* BiPSr$_2$Zn (space group P2$_1$/m, monoclinic): r2SCAN and r2SCAN+rVV10 highest polar longitudinal frequency 386 cm-1
* HfIn$_2$Pd$_3$ (space group Cmmm, orthorhombic): r2SCAN meta-GGA (remark: metallic, and in good metals electrons carry most of the heat) bulk over shear modulus 3.07, longitudinal sound speed 4.09 km/s, transverse sound speed 1.95 km/s, mean sound speed 2.19 km/s, Debye temperature 250 K, minimum lattice thermal conductivity 0.65 W/(m K)
* B$_3$BeGaO$_7$ (space group C222$_1$, orthorhombic): evGW0 from r2SCAN least direct gap by evGW0 8.17 eV
* AgIr$_2$O$_6$ (space group P$\bar{3}$1m, trigonal): r2SCAN meta-GGA resistivity times mean free path along worst axis 26.3 ×10⁻¹⁶ Ω m²
* GdGaO$_3$(110) (Pnma) covered by Ta$_4$AlC$_3$(0001) (P6$_3$/mmc): r2SCAN+rVV10 shortest distance across 2.04 Å, interface dipole 2.01 eV
* film of V$_3$Si on InP(110): r2SCAN meta-GGA interface energy 0.42 J/m²
* Ba$_2$H$_6$LiTc (space group P$\bar{3}$m1, trigonal): r2SCAN meta-GGA energy of formation -0.6 eV/atom
* Tm3B5O12 (space group Pmna), F on O's site, site 4h at 0 0.24 0.93, in the growth that favours it most: r2SCAN with HSE06 band edges formation energy with Fermi level at valence band top (charge +1) -3.27 eV, formation energy with Fermi level at valence band top (charge 0) 2.96 eV, formation energy with Fermi level at valence band top (charge -1) 8.43 eV
* HfInPd$_6$ (space group P4/mmm, tetragonal): r2SCAN+SOC energy of formation -0.7 eV/atom
* CsF$_7$Pb$_2$ (space group Cmmm, orthorhombic): r2SCAN meta-GGA plasma frequency 2.43 eV, rms Fermi velocity 4.27 ×10⁵ m/s, resistivity times mean free path 37.4 ×10⁻¹⁶ Ω m², lowest plasma frequency 1.60 eV, highest plasma frequency 3.33 eV, resistivity times mean free path along best axis 21.8 ×10⁻¹⁶ Ω m²
* BaO$_6$Rh$_2$ (space group P$\bar{3}$1m, trigonal): r2SCAN meta-GGA mean Bader charge (Ba) 1.72 e, mean Bader charge (Rh) 1.82 e, mean Bader charge (O) -0.89 e
* FO$_4$PSn (space group Pnma, orthorhombic): r2SCAN meta-GGA (remark: without LO-TO splitting) top optical phonon 1178 cm-1